Calculations on IrGa2 (C2/m, No. 12) with PBEsol yield a unit cell volume (Z = 4) of 183.6 Å³.
With PBEsol, we obtain for Au5In (R32, No. 155) a unit cell volume (hexagonal axes, 18 atoms) of 316.4 Å³.
With PBEsol, we obtain for LaNbO4 (I41/a, No. 88) a unit cell volume (24 atoms) of 331.6 Å³ and a volume per atom of 13.82 Å³.
Calculations on SrGeO3 (Pm-3m) with LAK yield a unit cell volume of 56.35 Å³, a number of formula units Z of 1 and a volume per atom of 11.27 Å³.
With r²SCAN, we obtain for Mg2SnSiP4 (I-4, No. 82) a unit cell volume (16 atoms) of 366.2 Å³.
With r²SCAN, we obtain for VSn2 (P6422, No. 181) (remark: doubtful) a unit cell volume (9 atoms) of 177.3 Å³ and a volume per atom of 19.69 Å³.
Calculations on MgCdAs4 (P21/c, No. 14) with r²SCAN yield a unit cell volume of 652.3 Å³, a number of formula units Z of 4 and a volume per atom of 27.18 Å³.
Calculations on Ga3AlP3N (R3m, No. 160) with PET-OMat-S (machine-learned potential) yield a unit cell volume (hexagonal axes) of 436.2 Å³ and a number of formula units Z of 3.
Calculations on HfMoN2 (P-6m2, No. 187) with PBE yield a unit cell volume (Z = 1) of 50.82 Å³.
Calculations on Ru6GeSi2 (P-6) with r²SCAN yield a unit cell volume of 123.2 Å³, a number of formula units Z of 1 and a volume per atom of 13.69 Å³.
Calculations on CdGe2ZnO4 (Pm) with MACE-MPA-0 (machine-learned potential) yield a unit cell volume (8 atoms) of 126.4 Å³.
With PBE, we obtain for CoFe2S4 (Fd-3m, No. 227) a unit cell volume (Z = 8) of 820.4 Å³ and a volume per atom of 14.65 Å³.
Calculations on Zn3CdP8 (P1, No. 1) with r²SCAN yield a unit cell volume of 246.4 Å³ and a number of formula units Z of 1.
With PBEsol, we obtain for BaSrIn2N2 (Imma, No. 74) a unit cell volume (24 atoms) of 520.6 Å³.
With r²SCAN, we obtain for Sc2PdZn6 (C2/m) a unit cell volume of 291.9 Å³, a number of formula units Z of 2 and a volume per atom of 16.22 Å³.
Calculations on perovskite KMgF3 (Pm-3m) with PBEsol yield a unit cell volume of 63.31 Å³ and a number of atoms in the cell of 5.
Calculations on PdCo2Ge2 (P4/mbm, No. 127) with r²SCAN yield a unit cell volume (Z = 2) of 126.6 Å³.
With r²SCAN, we obtain for Na2LaBiTe3S (Pm) a unit cell volume of 255.0 Å³ and a number of atoms in the cell of 8.
With MACE-MPA-0 (machine-learned potential), we obtain for ZrPt7 (I4/mmm, No. 139) a unit cell volume of 258.3 Å³, a number of atoms in the cell of 16 and a volume per atom of 16.14 Å³.
With PBEsol, we obtain for CaCo2Sn2 (I4/mmm, No. 139) a unit cell volume (10 atoms) of 193.2 Å³ and a volume per atom of 19.32 Å³.
Calculations on CdAl4As4S (R3m, No. 160) with r²SCAN yield a unit cell volume (hexagonal axes, 30 atoms) of 697.2 Å³.
Calculations on Ba3P3O10Cl (Pca21, No. 29) with MS2 yield a unit cell volume of 1134 Å³, a number of atoms in the cell of 68 and a volume per atom of 16.67 Å³.
With rVV10, we obtain for Mo4ReS9Te (Cm) a unit cell volume of 582.8 Å³ and a number of atoms in the cell of 30.
With PBEsol, we obtain for Zr4Pt4PbGeSn2 (Cm, No. 8) a unit cell volume of 502.3 Å³, a number of formula units Z of 2 and a volume per atom of 20.93 Å³.